According to r2SCAN+rVV10, Ac2BaGeSe2 in P63/mmc has an average volume per atom of 34.6 Å3/atom.